Simulation summary

C8H7NO4S (#2) by r2SCAN + SOC → r2SCAN+SOC band gap 1.93 eV
C2H8N10O4 (#14) by r2SCAN + SOC → r2SCAN+SOC band gap 3.84 eV
Rb3NaHg2H8 (#164) by r2SCAN + SOC → r2SCAN+SOC band gap 3.52 eV
SrPbCdO2Cl2 (Cm) by r2SCAN + SOC → r2SCAN+SOC band gap 3.13 eV